First-principles data

RhNbO4 [P2/c] | HSE06 | theoretical E_g^dir 2.16 eV | theoretical E_gap with SO coupling 1.96 eV
SrMgPd5P2 [P4/mmm, #123] | r2SCAN | Sr 4d contribution to N(E_F) in states per eV per Sr atom 0.22 | Pd 4d contribution to N(E_F) in states per eV per Pd atom 0.24 | P 3p contribution to N(E_F) in states per eV per P atom 0.31
BaPbSn2Cl8 [P-1, #2] | r²SCAN+rVV10 | hull distance 77 meV/atom | E_coh 3.55 eV atom⁻¹ | D_calc 3.78 g/cm³ | ΔH_f (incl. SOC) -1.624 eV atom⁻¹
Sc4HfCu5 [P4/mmm] | r2SCAN | V/N 16.9 Å3/atom
CuGeSiP3 [Cm, #8] | HSE06 with spin–orbit coupling | smallest principal electron effective mass 0.15 mₑ | electron effective mass along the heaviest direction 2.0 mₑ | electron effective mass for density of states calculations 0.67 mₑ | N_c at room temperature 1.4e+19 per cm³ | hole eff. mass 0.44 mₑ | smallest eigenvalue of the hole effective mass tensor 0.18 mₑ
trifluorosilane [P63, #173], 8 GPa | LDA (remark: doubtful) | electron effective mass 2.70 mₑ
Ca2Pt2InSn3 [Cm, #8] | r2SCAN | electronic DOS at the Fermi energy 0.33 per eV per atom
LaMg9Al2 [I41/amd, #141] | r2SCAN | interband imaginary permittivity ε″ at 0.5 eV 96 | interband imaginary permittivity ε″ at 0.75 eV 82 | interband imaginary permittivity ε″ at 1 eV 64 | interband imaginary permittivity ε″ at 1.25 eV 53 | interband imaginary permittivity ε″ at 1.5 eV 45 | interband imaginary permittivity ε″ at 2 eV 25